Within r2SCAN, Sr3Ga10TiO20 in C2/m is found to have a K of 107 GPa.